We ran r2SCAN+rVV10 on orthorhombic SrNdCuS3 in Pnma and found that its unit-cell volume is 542.6 Å³ and its number of formula units Z is 4. We ran r²SCAN on monoclinic Sr6Pd3Ga in P21/m and found that its cell volume V is 688.8 Å³, its number of atoms in the cell is 20 and its volume per atom is 34.44 Å³. We ran r²SCAN on orthorhombic In4AlP3Sb2 in Imm2 and found that its cell volume V is 561.9 Å³ and its number of atoms in the cell is 20. When orthorhombic FeNi5 in Pmmm is calculated with GGA-PBEsol, the unit cell volume is 63.08 Å³ and the number of atoms in the cell is 6.